| Compound | Space group | Functional | Unit cell volume (hexagonal axes) [Å³] | Number of formula units Z |
|---|---|---|---|---|
| Yb$_{7}$Sr$_{2}$As$_{6}$ | R$\bar{3}$ | PBE | 1237 | 3 |